Simulation summary

1. orthorhombic C2H3P [Cmc21]: vdW-DF-C09 unit-cell volume (Z = 4) 295.1 Å³
2. monoclinic HgKTe [C2/m]: r²SCAN conventional cell volume 431.8 Å³, number of formula units Z 4, volume per atom 35.98 Å³
3. Ra2SmBiO6 [Fm-3m]: r²SCAN unit cell volume (40 atoms) 677.6 Å³
4. orthorhombic HSb [Aem2]: MACE-MPA-0+D3(BJ) (machine-learned potential) unit-cell volume (8 atoms) 163.0 Å³, volume per atom 20.37 Å³
5. hexagonal C3Si2Ti [P63mc]: LDA unit-cell volume (Z = 2) 132.7 Å³
6. monoclinic O6WY2: r²SCAN unit cell volume 448.2 Å³, number of atoms in the cell 36
7. cubic Co [Fm-3m]: OFR2 unit cell volume 42.04 Å³, number of atoms in the cell 4
8. trigonal InNi2 [P-3m1]: r²SCAN unit cell volume (Z = 2) 81.02 Å³
9. tetragonal BaBiLi [P4/nmm]: r²SCAN volume of the conventional unit cell (6 atoms) 196.2 Å³, volume per atom 32.70 Å³
10. orthorhombic PdSn3Sr [Fmm2]: HISS conventional cell volume 520.3 Å³, number of formula units Z 4
11. CoPd6Sb [P4/mmm]: PET-OMat-S (machine-learned potential) volume of the conventional unit cell (Z = 1) 124.3 Å³
12. monoclinic Hf2OZr [Cc]: r²SCAN conventional cell volume 278.9 Å³, number of atoms in the cell 16
13. tetragonal CdO4Sn3 [P4mm]: rVV10 cell volume V (8 atoms) 148.9 Å³, volume per atom 18.61 Å³
14. orthorhombic CsCuO [Cmcm]: r²SCAN cell volume V 312.7 Å³, number of formula units Z 4
15. trigonal Ca6IrO [P-31m]: GGA-PBEsol unit-cell volume 246.2 Å³, number of atoms in the cell 8
16. cubic AsCoS [P213]: r²SCAN+rVV10 unit cell volume (Z = 4) 170.3 Å³